crystal & symmetry & theory & orbital part of the moment on the most strongly magnetic element [μ_B] \\
\hline
FeNi2Ag & P4/mmm, No. 123 & DFT-PBEsol & 0.056 \\